DFT results

Crystal; Symmetry; System; Method; Remark; Result
Mg3InGaO6; R3m; -; DFT-r2SCAN; -; "largest Pockels coefficient 1.48 pm/V; largest n3r 8.46 pm/V; largest n3r over the permittivity along the field 0.91 pm/V"
hexagonal lanthanum(III) oxide; #164; Y-on-La substitution (Y_La); DFT-HSE06; a level of Y_La(-1) may be missing; net spin moment (charge -1) 1 μB
Au3 Pd1 Sn4; #13; -; DFT-r2SCAN; -; formation energy -0.15 eV per atom
NaBaFeAmO6; F-43m; -; r²SCAN+U; -; "quadrupole coupling size (Ba) 4.81 MHz; highest NQR line (Ba) 2.40 MHz; field gradient Vzz (Fe) -5.66 ×10²¹ V/m²; field gradient's asymmetry (Fe) 0.00; field gradient Vzz (O) 7.59 ×10²¹ V/m²; field gradient's asymmetry (O) 0.55"
Al3 Cu1 Ge2 La3; #189; -; DFT-r2SCAN; -; "absorption of a small sphere in water (400 to 700 nm) 12 μm²/μm³; absorption of a small sphere in water (700 to 1350 nm) 3.5 μm²/μm³"
Mg1 Nb5 O8; #83; -; DFT-r2SCAN; -; "daylight through a 10 nm film 35 %; width of hyperbolic range 0.00 eV; mean interband ε2 from 800 to 2500 nm 5.7"
Ag2 Ba1 Ge1 S3 Se1; #1; -; r²SCAN+rVV10; -; electron effective mass 0.31 electron masses
C26H18Se2; #2; pressurized to 1 GPa; r²SCAN+D3(BJ); without LO-TO splitting; highest zone-center phonon 3227 cm⁻¹
Ba3 Eu1 Ir2 O9; #15; -; DFT-r2SCAN; -; states at Fermi level with spin-orbit coupling 0.38 per eV per atom
Bi1 O3 Y1; #62; O vacancy (V_O), Wyckoff position 8d at (0.18, 0.57, 0.66); r²SCAN with HSE06 band edges; further charges may be stable; "transition level above valence band (+2/0) 2.01 eV; transition level below conduction band (+2/0) 1.93 eV"
Ge1 Sc2 Te4; #12; -; DFT-HSE06; -; calculated least direct gap 1.57 eV
Ge2 Mo1 Si4 Ti2; #21; biaxially strained by -1.5% in the (100) plane; PET-OMAD-S (machine-learned potential); -; volume 13.8 Å³ per atom
B1 Mo1 Ni1; #62; -; DFT-r2SCAN; -; "elastic constant (C11) 478 GPa; elastic constant (C12) 251 GPa; elastic constant (C13) 189 GPa; elastic constant (C22) 469 GPa; elastic constant (C23) 221 GPa; elastic constant (C33) 522 GPa"
N1 Sn1 Y3; #221; -; DFT-r2SCAN; -; mean interband ε2 from 800 to 2500 nm 15
Na2Se(111)/Cs2ZrCl6(111) interface; -; -; r²SCAN+rVV10 with HSE06 band edges; -; "valence offset (film less substrate) 3.26 eV; conduction offset (film less substrate) 1.28 eV"
hydroboracite (CaMgB6O8(OH)6·3H2O); -; -; DFT-r2SCAN; -; "elastic constant (C11) 125 GPa; elastic constant (C12) 46.3 GPa; elastic constant (C13) 24.2 GPa; elastic constant (C22) 77.3 GPa; elastic constant (C23) 22.8 GPa; elastic constant (C33) 70.9 GPa"
Co1 Ga2 Y5; #55; -; DFT-r2SCAN; -; "largest spin moment within a sphere 1.31 μB; best other order less best altermagnet -0.7 meV per magnetic atom"
C2 Ga2 Mo1 Ta3; #156; -; DFT-r2SCAN; -; "electrons per atom (filled shells, Ga 4p) 2.2; band centre from the Fermi level (filled shells, Ga 4p) -3.58 eV; electrons per atom (filled shells, C 2p) 3.2; band centre from the Fermi level (filled shells, C 2p) -5.53 eV"
Cu3SiO4; Cmme; -; DFT-r2SCAN; -; "shear modulus 31 GPa; Young's modulus 85 GPa"
In2 Zn4 Zr3; #12; -; DFT-r2SCAN; -; "shear modulus 71.7 GPa; Young's modulus 176 GPa; Poisson ratio 0.23; density 7.56 g/cm³; hydrostatic bulk modulus 107 GPa; universal anisotropy index 0.16"
Cd5 Mg1 S4 Se1 Te1; #6; -; DFT-PBEsol; -; electron effective mass 0.11 electron masses
TiNb3; Fm-3m; -; DFT-r2SCAN; -; volume 17.7 Å³ per atom
Ca2Pd4Ga5; Fmmm; -; DFT-r2SCAN; -; "width of hyperbolic range 0.00 eV; mean interband ε2 from 800 to 2500 nm 34"
Hf1 Mo2 Si4 Zr3; #38; biaxially strained by +1% in the (001) plane; HSE12; -; calculated band gap 0.00 eV